Computed values

With DFT (r2SCAN), we obtain for Li2GeF6 (space group P321) a volume of the conventional unit cell (Z = 3) of 277.0 Å³.
With DFT-PBEsol, we obtain for Al2RuNb (space group I-4m2) a volume of the conventional unit cell of 119.7 Å³ and a number of formula units Z of 2.
With DFT-PBEsol, we obtain for MnHgTe2 (space group P-3m1) a cell volume V (Z = 1) of 102.7 Å³.
Calculations on Ge3SiO8 (space group P2/m) with DFT-PBEsol yield a volume of the conventional unit cell (12 atoms) of 108.3 Å³.
With r2SCAN+rVV10, we obtain for AuCuNa2Br6 (space group Cm) a unit cell volume (Z = 2) of 587.2 Å³.
Calculations on Pd4Li2NaH (space group I4mm) with DFT (r2SCAN) yield a cell volume V of 212.0 Å³ and a number of atoms in the cell of 16.
Calculations on GaInAu2Te4 (space group I-42m) with DFT-PBEsol yield a unit-cell volume of 497.5 Å³ and a number of formula units Z of 2.
Calculations on Rh2YLa (space group Pm) with HSE12+SOC yield a cell volume (Z = 1) of 88.55 Å³.
Calculations on As2TeSe2 (space group C2/m) with rev-vdW-DF2 yield a unit-cell volume of 513.2 Å³ and a number of formula units Z of 4.
With rev-vdW-DF2, we obtain for AuGaBrI3 (space group P1) a volume of the conventional unit cell (Z = 1) of 219.9 Å³.
With SevenNet-0 (machine-learned potential), we obtain for SiGe5P8 (space group Pm) a cell volume V (14 atoms) of 324.6 Å³.
Calculations on FeMn4B5 (space group Pnma) with DFT (r2SCAN) yield a volume of the unit cell (40 atoms) of 330.4 Å³.